Computed values

Calculations on Co<sub>2</sub>Al<sub>5</sub> (C2/m) with HSE06 yield a unit-cell volume of 181.4 Å³ and a number of atoms in the cell of 14.

With vdW-DF2, we obtain for InSnTe (R-3m) a unit cell volume (hexagonal axes) of 745.7 Å³ and a number of atoms in the cell of 18.

With r²SCAN+D3(BJ)-ATM, we obtain for In<sub>3</sub>GaSe<sub>4</sub> (Cm) a cell volume V of 455.9 Å³ and a number of formula units Z of 2.

Calculations on WNbMo<sub>4</sub> (P-3m1) with PBEsol yield a unit cell volume (Z = 1) of 94.27 Å³.

Calculations on Ti2Al (P-62m) with LDA yield a cell volume (Z = 2) of 95.03 Å³.

Calculations on BaAuZn2Si (I4mm) with PET-OMat-S (machine-learned potential) yield a cell volume V (Z = 2) of 220.7 Å³.

Calculations on YNiSi (Pnma) with r²SCAN yield a cell volume V of 203.5 Å³ and a number of formula units Z of 4.

Calculations on AlPb2PS6 (Fm-3m) with PET-MAD-S 1.6 (machine-learned potential) yield a unit cell volume (40 atoms) of 809.5 Å³ and a volume per atom of 20.24 Å³.